Computed values

Task: estimate the PBE result for KNaS in Pnma.
Answer: calculated smallest direct gap 2.49 eV

Task: estimate the r2SCAN+rVV10 result for Na2SnAs2 in I-42d, No. 122.
Answer: crystallographic density Dx 3.94 g/cc and cohesive energy 2.80 eV per atom

Task: estimate the r2SCAN result for ScRh3B in Pm-3m.
Answer: total EPC strength λ 0.312 and average distance an electron travels between collisions at room temperature 5.098 nm

Q: What does PBE give for a film, in (110) orientation, of aluminium (about 7 Å thick, with iron in place of the outermost aluminum)?
A: The electronic DOS in a window of about ±0.2 eV centered on the Fermi energy is 0.955 states/eV per atom, the spin polarisation in the vicinity of the Fermi level is -45.13 % and the largest atomic spin magnetic moment is 1.326 μ_B.